First-principles data

harmonic phonons (r2SCAN+U, with PBEsol+U's Born charges) predicts that Fe9O10 (space group P-1) has a phonon entropy at 298 K calculated with r²SCAN+U of 395 J/(mol K), a phonon heat capacity at 298 K in the harmonic approximation (r2SCAN+U) of 391 J/(mol K), a min ωph(q) over cell-doubling q (r2SCAN+U, < 0 if imaginary) of 77 1/cm, an ω_upper/ω_lower of the lowest-lying phonon gap (r2SCAN+U, 1 if none) of 1, a max. phonon frequency at q = 0 (r2SCAN+U, without NAC) of 547 1/cm and an imaginary soft-mode frequency from r2SCAN with a Hubbard U correction (most negative value, 0 if none) of 0 1/cm.